Calculated properties

Q: What does PET-MAD-S 1.6 (machine-learned potential) give for WMoN2 [P-3m1] (remark: doubtful: the cells may differ in a second way, such as a distortion that only some of them made, so their differences needn't come from the stated change)?
A: The unit cell volume is 39.93 Å³ and the number of formula units Z is 1.

Q: What does PET-OMat-S (machine-learned potential) give for B2 NiAl?
A: The cell volume is 24.03 Å³ and the number of atoms in the cell is 2.

Task: estimate the PET-OMat-S (machine-learned potential) result for cubic SnS2 [Fd-3m].
Answer: volume of the unit cell 1163 Å³ and number of formula units Z 16

Q: What does PET-OMat-S (machine-learned potential) give for tetragonal ZnSnSb2 [P-4m2]?
A: The conventional cell volume (4 atoms) is 131.1 Å³.

Q: What does MACE-MPA-0+D3(BJ) (machine-learned potential) give for rhombohedral YOBr [R-3m]?
A: The unit cell volume (hexagonal axes, Z = 6) is 373.4 Å³.

Q: What does DFT (r2SCAN) give for Hf2NiCu3Al2 [P3m1]?
A: The unit cell volume is 118.1 Å³, the number of formula units Z is 1 and the volume per atom is 14.76 Å³.

Q: What does AM05 give for rhombohedral InAl5N6 [R3]?
A: The volume of the unit cell (hexagonal axes, Z = 3) is 402.8 Å³.

Task: estimate the r2SCAN+SOC result for orthorhombic LaZn2GaAl [Imm2].
Answer: cell volume V 196.2 Å³ and number of formula units Z 2

Task: estimate the DFT (r2SCAN) result for CrPd9Al2 [P4/mmm].
Answer: unit-cell volume (12 atoms) 175.1 Å³ and volume per atom 14.59 Å³

Task: estimate the DFT (r2SCAN) result for rhombohedral Li3P7 [R3c].
Answer: unit-cell volume (hexagonal axes, Z = 6) 1335 Å³

Task: estimate the DFT (PBEsol) result for hexagonal NaBeP [P-6m2].
Answer: volume of the unit cell (3 atoms) 51.57 Å³ and volume per atom 17.19 Å³

Task: estimate the hybrid DFT (HSE06) result for tetragonal ZrInSe [P4/nmm].
Answer: unit cell volume (Z = 2) 129.6 Å³ and volume per atom 21.60 Å³

Task: estimate the PET-MAD-S 1.6 (machine-learned potential) result for tetragonal Na2BrCl [P4/mmm].
Answer: cell volume 96.86 Å³, number of atoms in the cell 4 and volume per atom 24.21 Å³

Q: What does DFT (PBE) give for L12 Fe3Ga [Pm-3m]?
A: The unit cell volume (Z = 1) is 48.87 Å³ and the volume per atom is 12.22 Å³.

Q: What does DFT (PBEsol) give for BaCaZn2Sn2 [P-3m1] (remark: doubtful: it relaxed to a cell whose proportions differ from the given one's by over 8%)?
A: The unit cell volume (6 atoms) is 157.8 Å³.

Q: What does PET-MAD-S 1.6 (machine-learned potential) give for trigonal CuInSe2 [P3m1]?
A: The cell volume (4 atoms) is 98.15 Å³ and the volume per atom is 24.54 Å³.

Q: What does WC give for orthorhombic Ca2Cd2AsS2Cl [Imm2]?
A: The volume of the unit cell is 374.6 Å³ and the number of formula units Z is 2.

Task: estimate the DFT (PBE) result for monoclinic In6AlGaN8 [Pm].
Answer: unit cell volume 235.8 Å³ and number of formula units Z 1

Q: What does r2SCAN+rVV10 give for cubic PaRu3C [Pm-3m]?
A: The volume of the unit cell (5 atoms) is 71.15 Å³.

Task: estimate the r2SCAN+rVV10 result for KCuHgS2 [P2/c].
Answer: cell volume V (10 atoms) 243.1 Å³

Q: What does r2SCAN+U+rVV10 give for hexagonal CoReCl6 [P-6]?
A: The volume of the unit cell is 352.5 Å³ and the number of atoms in the cell is 16.

Task: estimate the vdW-DF2 result for orthorhombic KV4O10 [Cmcm].
Answer: volume of the conventional unit cell 854.4 Å³ and number of atoms in the cell 60

Q: What does PET-OMat-S (machine-learned potential) give for monoclinic Ag3NbO4 [C2/c] (remark: doubtful: it relaxed to a cell whose proportions differ from the given one's by over 8%)?
A: The volume of the unit cell (32 atoms) is 525.7 Å³.

Task: estimate the r2SCAN+rVV10 result for hexagonal YInO3 [P6_3cm].
Answer: unit-cell volume (Z = 6) 417.0 Å³